First-principles data

At the r²SCAN+U+rVV10 level, MnMo2O8 [P-1] shows a largest spin moment within a sphere of 2.58 μB.